Calculations on N on O's site in La6MoO12 [R-3] (site 18f at 0.04 0.18 0.89) with HSE06 yield a transition level above valence band (+3/+2) of 1.18 eV and a transition level below conduction band (+3/+2) of 2.55 eV.
Calculations on a Te dopant on a Bi site in LaMg3Bi3 [R-3] with HSE06 (remark: further charges may be stable) yield a transition level above valence band (+1/0) of 1.03 eV and a transition level below conduction band (+1/0) of 0.01 eV.
With DD-RSH-CAM, we obtain for Li on Mg's site in MgGa2GeN4 [I-42m] (remark: further charges may be stable) a transition level above valence band (0/-1) of 1.31 eV and a transition level below conduction band (0/-1) of 2.64 eV.
Calculations on interstitial Y in Y2(CN2)3 [C2/m] with r2SCAN with HSE06 band edges yield a transition level above valence band (+3/+2) of 1.67 eV, a transition level below conduction band (+3/+2) of 1.90 eV and a transition level above valence band (+2/+1) of 2.82 eV.
Calculations on a H interstitial defect in Lu3Ga5O12 garnet with DD-RSH-CAM yield a transition level above valence band (+1/-1) of 5.53 eV and a transition level below conduction band (+1/-1) of 1.12 eV.
Calculations on a N dopant on a Te site in Na3NdSc2Te6 [C2/m] (8j site at (0.25, 0.18, 0.27)) with HSE06 (remark: 4f levels left out) yield a transition level above valence band (0/-1) of 0.02 eV and a transition level below conduction band (0/-1) of 1.49 eV.
Calculations on a Mg dopant on a La site in amorphous LaHfO (atomic ratio La:Hf:O = 18.2:18.2:63.6) (mean across sites) with HSE06 (remark: this method failed its lab check; a learned potential made the glass) yield a transition level above valence band (0/-1) of 0.92 eV and a transition level below conduction band (0/-1) of 4.41 eV.
With HSE06, we obtain for Cl on O's site in BaZr4(PO4)6 [R-3] (site 18f at 0.07 0.22 0.7) a transition level above valence band (+1/-1) of 4.24 eV and a transition level below conduction band (+1/-1) of 2.19 eV.
Calculations on a N dopant on an O site in Ba3Sc4O9 [R-3m] (Wyck. 18h, x/a = 0.16, y/b = 0.84, z/c = 0.78) with HSE06 (remark: further charges may be stable) yield a transition level above valence band (+2/+1) of 1.34 eV, a transition level below conduction band (+2/+1) of 3.62 eV, a transition level above valence band (+1/-1) of 2.02 eV and a transition level below conduction band (+1/-1) of 2.93 eV.
With HSE06, we obtain for an Al–B defect pair (Al_Si–B_Si) in quartz (SiO2) [P3_221] (remark: the host may rearrange around Al_Si–B_Si(0)) a transition level above valence band (0/-1) of 2.01 eV and a transition level below conduction band (0/-1) of 5.77 eV.
With PBE0, we obtain for C on B's site in BN [F-43m] a transition level above valence band (+1/-1) of 5.53 eV.
Calculations on Br on Te's site in hexagonal GaTe [P63/mmc] with r2SCAN+rVV10 with HSE06 band edges yield a transition level above valence band (+1/-1) of 0.64 eV and a transition level below conduction band (+1/-1) of 0.25 eV.
Calculations on a missing S atom in tetradymite (Bi2Te2S) [R-3m] with DD-RSH-CAM (remark: further charges may be stable) yield a transition level above valence band (+2/+1) of 0.65 eV, a transition level below conduction band (+2/+1) of 0.00 eV, a transition level above valence band (+1/0) of 0.65 eV and a transition level below conduction band (+1/0) of 0.00 eV.
With HSE06, we obtain for a missing Bi atom in Bi2MgO4 [C2/m] a transition level above valence band (+3/+2) of 0.36 eV, a transition level below conduction band (+3/+2) of 2.87 eV, a transition level above valence band (+2/+1) of 0.60 eV, a transition level below conduction band (+2/+1) of 2.63 eV, a transition level above valence band (+1/0) of 1.02 eV and a transition level below conduction band (+1/0) of 2.20 eV.
Calculations on a missing S atom in BiSnBS4 [P2_1] (position 2a, x/a = 0.1, y/b = 0.48, z/c = 0.92) with HSE06 (remark: further charges may be stable) yield a transition level above valence band (+2/+1) of 0.80 eV, a transition level below conduction band (+2/+1) of 1.25 eV, a transition level above valence band (+1/0) of 0.82 eV and a transition level below conduction band (+1/0) of 1.23 eV.
With PBE0, we obtain for a Hf–N defect pair (Hf_Al–N_i) in w-AlN a transition level above valence band (+2/+1) of 1.14 eV, a transition level above valence band (+1/0) of 2.23 eV and a transition level above valence band (0/-2) of 4.74 eV.